Calculated properties

formula  space group  method  result
MnCuO3  No. 65  r2SCAN meta-GGA  cell volume 193.2 Å³; number of atoms in the cell 20
half-Heusler BiPdEr  -  r²SCAN+D3  cell volume 287.0 Å³; number of formula units Z 4; volume per atom 23.92 Å³
TmNi2P2  I4/mmm  MACE-MPA-0 (machine-learned potential)  cell volume (10 atoms) 137.9 Å³; volume per atom 13.79 Å³
MgZrSc5Sn  Amm2  HSE06 hybrid DFT  cell volume (Z = 2) 373.9 Å³
Zn2TlRbP2  No. 164  PET-OMat-S (machine-learned potential)  cell volume 154.0 Å³; number of atoms in the cell 6
ScBr2Cl  P1  HSE06+D3  cell volume 243.3 Å³; number of formula units Z 2
HgK2GeTe4  No. 121  r²SCAN+rVV10  cell volume (16 atoms) 523.4 Å³; volume per atom 32.71 Å³
CrYbO3  No. 62  r²SCAN+U  cell volume 214.2 Å³; number of atoms in the cell 20